Simulation summary

With r2SCAN meta-GGA, we obtain for YCuSe$_2$ (C2/m) a ∂E$_g$/∂p of -48.7 meV/GPa, a computed band gap volume deformation potential of 2.68 eV, a computed dE_g^dir/d ln V of 2.62 eV and a bulk modulus under hydrostatic loading of 55.1 GPa.
Calculations on CaZrSb (P4/nmm) with r2SCAN meta-GGA yield a magnetization M of 0.00 μB/atom.